First-principles data

compound  space group  theory  E_form [eV atom⁻¹]
C16H10O6  P21/c, monoclinic  r2SCAN+rVV10  -0.3